Formula	Space group	Functional	Result
Hg5Cd11P32	P1	r2SCANh	calculated VBM–CBM gap 1.10 eV
Ba3Bi6GeSe13	P2_1/m	r2SCAN+rVV10	ΔH_f -0.96 eV/atom